Formula & Symmetry & Functional & d_min(Ag–first shell) [Å] & Maximum first-shell Ag–neighbour separation r_max [Å] \\
\hline
monoclinic V4AgAuS8 & No. 8 & r2SCAN meta-GGA & 2.337 & 2.337 \\